Calculated properties

Compound  Space group  Functional  Result
C$_{4}$H$_{6}$N$_{14}$Ni  P$\bar{1}$  r²SCAN+rVV10  calculated band gap 2.33 eV
HfGe$_{4}$S$_{6}$  P$\bar{1}$  an optimally tuned hybrid with spin-orbit coupling  calculated band gap 2.00 eV
La$_{2}$ScIn$_{3}$  P4/mmm  DFT (r2SCAN)  electrons per atom (filled shells, La 5d) 2.2; band centre from the Fermi level (filled shells, La 5d) -1.75 eV; electrons per atom (filled shells, La 4f) 0.1; band centre from the Fermi level (filled shells, La 4f) -1.03 eV; electrons per atom (filled shells, Sc 3d) 1.8; band centre from the Fermi level (filled shells, Sc 3d) -1.63 eV
CuAlSi2As4  I-42m  DFT (r2SCAN)  formation energy -0.21 eV per atom